Calculated properties

YScTaNbO8 in P2 was studied in PBE, where its unit cell volume equals 148.7 Å³, its number of atoms in the cell equals 12 and its volume per atom equals 12.39 Å³.

Ti2InC in P63/mmc was studied in rVV10, where its volume of the unit cell (Z = 2) equals 123.0 Å³ and its volume per atom equals 15.37 Å³.

CsCl-type IrAl was studied in SCAN, where its unit cell volume equals 26.18 Å³, its number of atoms in the cell equals 2 and its volume per atom equals 13.09 Å³.

AuZn in R-3m was studied in MACE-MPA-0 (machine-learned potential), where its unit-cell volume (hexagonal axes) equals 100.2 Å³ and its number of formula units Z equals 3.

the strontium ruthenium silicide SrRuSi in P4/nmm, No. 129 was studied in LDA, where its volume of the conventional unit cell equals 129.3 Å³ and its number of atoms in the cell equals 6.

Within r2SCAN, NaCdVO4 in Cmcm is found to have a cell volume of 380.5 Å³, a number of atoms in the cell of 28 and a volume per atom of 13.59 Å³.

the Ca-Cu-Ga compound CaCu2Ga3 in P6/mmm, No. 191 was studied in r2SCAN, where its volume of the conventional unit cell (6 atoms) equals 99.24 Å³.

Hg2IBr3 in C2, No. 5 was studied in r²SCAN+rVV10, where its volume of the conventional unit cell equals 414.2 Å³ and its number of formula units Z equals 2.

Within r²SCAN+rVV10, C4H4IN3 in Cmce, No. 64 is found to have a conventional cell volume of 1144 Å³ and a number of atoms in the cell of 96.

the tantalum vanadium oxide TaVO5 in P1, No. 1 was studied in PET-OMAD-S (machine-learned potential), where its cell volume V equals 90.06 Å³ and its number of formula units Z equals 1.

Within r2SCAN, Ca2Zn4InGe3 in P-4m2 is found to have a unit-cell volume of 198.4 Å³ and a number of formula units Z of 1.

Within PBEsol, rock-salt cadmium(II) telluride in Fm-3m, No. 225 is found to have a volume of the conventional unit cell (Z = 4) of 216.5 Å³ and a volume per atom of 27.07 Å³.